## TaPd₂In (No. 123)
r2SCAN+rVV10 results
cell volume V: 66.63 Å³
number of formula units Z: 1